r2SCAN+rVV10 gives Cs₄PbO₄ in P2₁/c, No. 14 a unit cell volume (Z = 4) of 931.7 Å³.
r2SCAN+rVV10 predicts that CsAsSe₆ in Pmn2₁, No. 31 has a volume of the conventional unit cell (16 atoms) of 536.3 Å³.
rev-vdW-DF2 gives C (carbon) in R3̄m, No. 166 a cell volume (hexagonal axes, 12 atoms) of 107.1 Å³.
r2SCAN predicts that ScMgZr in P4/nmm, No. 129 has a unit-cell volume (6 atoms) of 140.5 Å³ and a volume per atom of 23.41 Å³.